First-principles data

| Compound | Space group | Method | Result |
|---|---|---|---|
| tetragonal Au2ZnGeS4 | I-42m, #121 | PET-MAD-S 1.6 (machine-learned potential) | lowest zone-center optical phonon frequency (negative if imaginary) -57.82 cm^-1 |
| monoclinic InScGaB2N5 | Cm, #8 | r²SCAN | lowest zone-center optical phonon frequency (negative if imaginary) -274.6 cm^-1; ⟨ε∞⟩ 6.562; long-wavelength index of refraction (isotropic average) 2.562 |